Within r2SCAN+U, YMo$_{3}$O$_{6}$ (Ia-3) is found to have a magnetisation with non-collinear order allowed of 0.00 T and a ΔE = E(FM) − E(lowest order, noncollinear included) of 20 meV per magnetic atom.